bismuth scandium oxide (BiScO4) [P2/c, No. 13]
functional: G0W0 from r2SCAN (with r2SCAN's spin-orbit coupling added)
calculated energy difference between the lowest direct and fundamental quasiparticle gaps (G₀W₀ including spin–orbit coupling): 0.05 eV